First-principles data

r2SCAN predicts that Cu$_{2}$SiTe$_{2}$S [Imm2] has a shear modulus G of 27 GPa and a modulus of elasticity of 72 GPa.

r2SCAN gives ordered Mg$_{7}$Ga$_{0.5}$Al$_{0.5}$ [P-6m2] a shear modulus G of 21.6 GPa, a modulus of elasticity of 55.6 GPa, a ν of 0.28, a calculated density of 2.11 g/cc, a bulk modulus B of 42.9 GPa and a universal anisotropy index (5G_V/G$_{R}$ + K$_{V}$/K$_{R}$ − 6) of 0.14.

r2SCAN gives Ba$_{4}$Ir$_{3}$O$_{10}$ [P2$_{1}$/c] a shear modulus G of 42.2 GPa, a modulus of elasticity of 112 GPa, a ν of 0.33, a calculated density of 8.38 g/cc, a bulk modulus B of 110 GPa and a universal anisotropy index (5G_V/G$_{R}$ + K$_{V}$/K$_{R}$ − 6) of 0.08.

r2SCAN gives hexagonal perovskite barium nickel trioxide a shear modulus G of 29.4 GPa and a modulus of elasticity of 80.3 GPa.

r2SCAN predicts that Cs$_{2}$PtH$_{6}$ [Fm-3m] has a shear modulus G of 5 GPa and a modulus of elasticity of 14 GPa.

r2SCAN predicts that LuNi$_{4}$P$_{2}$ [P4$_{2}$/mnm] has a shear modulus G of 84 GPa and a modulus of elasticity of 220 GPa.

r2SCAN predicts that InGeTe$_{3}$ [P-31m] has a shear modulus G of 12 GPa and a modulus of elasticity of 29 GPa.

r2SCAN+rVV10 predicts that PdIn24As7Se48 [P1] has a shear modulus G of 10 GPa and a modulus of elasticity of 27 GPa.

r2SCAN+rVV10 gives Ge$_{4}$SiTe$_{6}$ [Cc] a shear modulus G of 5 GPa and a modulus of elasticity of 13 GPa.

r2SCAN predicts that Ti$_{5}$Co$_{4}$Au [P4/mmm] has a shear modulus G of 72.2 GPa, a modulus of elasticity of 188 GPa, a ν of 0.30, a calculated density of 7.94 g/cc, a bulk modulus B of 157 GPa and a universal anisotropy index (5G_V/G$_{R}$ + K$_{V}$/K$_{R}$ − 6) of 0.17.

r2SCAN+U predicts that ErCrO4 [I41/a] has a shear modulus G of 65.7 GPa, a modulus of elasticity of 174 GPa, a ν of 0.33, a calculated density of 6.87 g/cc, a bulk modulus B of 165 GPa and a universal anisotropy index (5G_V/G$_{R}$ + K$_{V}$/K$_{R}$ − 6) of 0.55.

r2SCAN predicts that Ti$_{6}$RuSi$_{2}$ [P-62m] has a shear modulus G of 72.4 GPa, a modulus of elasticity of 186 GPa, a ν of 0.29, a calculated density of 5.23 g/cc, a bulk modulus B of 144 GPa and a universal anisotropy index (5G_V/G$_{R}$ + K$_{V}$/K$_{R}$ − 6) of 0.16.

r2SCAN predicts that Ca$_{3}$Pt$_{2}$ [R-3] has a shear modulus G of 23.6 GPa, a modulus of elasticity of 61.5 GPa, a ν of 0.30, a calculated density of 6.78 g/cc, a bulk modulus B of 51.5 GPa and a universal anisotropy index (5G_V/G$_{R}$ + K$_{V}$/K$_{R}$ − 6) of 0.12.

r2SCAN predicts that SrVCoP$_{2}$ [I-4m2] has a shear modulus G of 41.3 GPa, a modulus of elasticity of 106 GPa, a ν of 0.28, a calculated density of 4.83 g/cc, a bulk modulus B of 79.7 GPa and a universal anisotropy index (5G_V/G$_{R}$ + K$_{V}$/K$_{R}$ − 6) of 0.68.

r2SCAN gives KThAsSe [R3m] a shear modulus G of 24 GPa and a modulus of elasticity of 60 GPa.

r2SCAN gives Na$_{5}$MoO$_{4}$N [Cmcm] a shear modulus G of 35.5 GPa, a modulus of elasticity of 89.7 GPa, a ν of 0.27, a calculated density of 3.20 g/cc, a bulk modulus B of 63.9 GPa and a universal anisotropy index (5G_V/G$_{R}$ + K$_{V}$/K$_{R}$ − 6) of 0.37.

r2SCAN predicts that Be$_{3}$Al$_{2}$Th$_{3}$O$_{12}$ [Ia-3d] has a shear modulus G of 111 GPa and a modulus of elasticity of 279 GPa.

r2SCAN gives La$_{3}$PtGa$_{3}$ [C2/m] a shear modulus G of 15.2 GPa, a modulus of elasticity of 42.1 GPa, a ν of 0.38, a calculated density of 7.65 g/cc, a bulk modulus B of 59.6 GPa and a universal anisotropy index (5G_V/G$_{R}$ + K$_{V}$/K$_{R}$ − 6) of 2.5.

r2SCAN gives PdAgAuAl [P4mm] a shear modulus G of 37.7 GPa, a modulus of elasticity of 104 GPa, a ν of 0.37, a calculated density of 11.5 g/cc, a bulk modulus B of 137 GPa and a universal anisotropy index (5G_V/G$_{R}$ + K$_{V}$/K$_{R}$ − 6) of 1.1.

r2SCAN predicts that P$_{2}$TeO$_{7}$ [P-1] has a shear modulus G of 25.4 GPa, a modulus of elasticity of 59.2 GPa, a ν of 0.17, a calculated density of 3.69 g/cc, a bulk modulus B of 21.7 GPa and a universal anisotropy index (5G_V/G$_{R}$ + K$_{V}$/K$_{R}$ − 6) of 2.4.

r2SCAN predicts that quadruple perovskite Mn4Cu3PrO12 [Im-3, no. 204] has a shear modulus G of 114 GPa and a modulus of elasticity of 293 GPa.

r2SCAN+rVV10 predicts that Hf3OS5 [Cm] has a shear modulus G of 25 GPa and a modulus of elasticity of 62 GPa.

r2SCAN predicts that PdAu [Pmma] has a shear modulus G of 39.1 GPa, a modulus of elasticity of 109 GPa, a ν of 0.39, a calculated density of 15.5 g/cc, a bulk modulus B of 166 GPa and a universal anisotropy index (5G_V/G$_{R}$ + K$_{V}$/K$_{R}$ − 6) of 1.1.

r2SCAN+rVV10 predicts that LiAg$_{2}$Al [Fm-3m] has a shear modulus G of 39 GPa and a modulus of elasticity of 101 GPa.

r2SCAN+rVV10 predicts that Cs$_{2}$HgO$_{2}$ [I4/mmm] has a shear modulus G of 10 GPa and a modulus of elasticity of 27 GPa.

r2SCAN gives SiB4O8 [I-42m] a shear modulus G of 22 GPa and a modulus of elasticity of 57 GPa.

PBEsol gives anti-CdI2-type Ti$_{2}$O a shear modulus G of 110 GPa and a modulus of elasticity of 278 GPa.

r2SCAN predicts that Sr$_{2}$Pd$_{3}$GaAl$_{4}$ [P-4m2] has a shear modulus G of 19.7 GPa, a modulus of elasticity of 54.7 GPa, a ν of 0.39, a calculated density of 5.50 g/cc, a bulk modulus B of 79.1 GPa and a universal anisotropy index (5G_V/G$_{R}$ + K$_{V}$/K$_{R}$ − 6) of 0.81.

r2SCAN predicts that Sc$_{8}$Ge$_{3}$Te$_{4}$S [R-3m] has a shear modulus G of 49.5 GPa, a modulus of elasticity of 122 GPa, a ν of 0.23, a calculated density of 5.08 g/cc, a bulk modulus B of 74.9 GPa and a universal anisotropy index (5G_V/G$_{R}$ + K$_{V}$/K$_{R}$ − 6) of 0.40.

r2SCAN predicts that Co$_{2}$Fe$_{4}$O$_{9}$ [P-3c1] has a shear modulus G of 97 GPa and a modulus of elasticity of 254 GPa.

r2SCAN predicts that CaRh3Ge2 [P6/mmm] has a shear modulus G of 81.4 GPa, a modulus of elasticity of 207 GPa, a ν of 0.27, a calculated density of 8.03 g/cc, a bulk modulus B of 148 GPa and a universal anisotropy index (5G_V/G$_{R}$ + K$_{V}$/K$_{R}$ − 6) of 0.10.

r2SCAN+rVV10 predicts that C$_{13}$H$_{13}$CuKN$_{2}$O$_{3}$S [P-1] has a shear modulus G of 6.3 GPa, a modulus of elasticity of 16.6 GPa, a ν of 0.32, a calculated density of 1.81 g/cc, a bulk modulus B of 14.2 GPa and a universal anisotropy index (5G_V/G$_{R}$ + K$_{V}$/K$_{R}$ − 6) of 3.3.